Calculated properties

## tetragonal YNi₄Sn₂ (I4/mcm)
r²SCAN results
occupation n_5p per Sn atom: 3.1
centre of gravity of the occupied Sn 5p states with respect to the Fermi energy: -3.72 eV

## Rb2LaAtO6 (R-3m)
r²SCAN results
occupation n_6p per At atom: 1.5
normalized first moment of the occupied At 6p projected density of states about the VBM: -5.12 eV
occupation n_2p per O atom: 4.9
normalized first moment of the occupied O 2p projected density of states about the VBM: -1.73 eV